First-principles data

CdSiSeTe2 (R3m, #160), nanosheet, 1 layer thick; LDA; energy of cleavage 0.20 J/m^2
normal spinel zinc ferrite; r2SCAN+U; density ρ 5.31 g cm⁻³; E_compound − E_competing phases 0 meV/atom; vs lab value: density 5.35 g/cm³ (spinel)
RbAuHfTe3 (P21/m); r2SCAN+rVV10; density ρ 7.48 g cm⁻³; cohesive energy of the solid 4.01 eV/atom
InTeI (P21/c, #14); rev-vdW-DF2; formation energy per atom -0.39 eV/atom
Cr2Si4O11 (P1, #1); r2SCAN+U; density ρ 3.02 g cm⁻³; E_compound − E_competing phases 27 meV/atom
BN (boron nitride) (Fmm2, #42), (010) biaxial strain, ε = +0.5%; GFN1-xTB (tight binding); E_strain 1.531 meV/atom; half-trace of the in-plane stress tensor (compression negative) 5.225 GPa
RhIrSi2 (P21/m, #11), NM calculation; r2SCAN; formation energy per atom -0.80 eV/atom
Bi2NF3(20-1) surface (C2, #5); r2SCAN+rVV10 (remark: perhaps lowered by a distortion); E_surf 0.37 J/m^2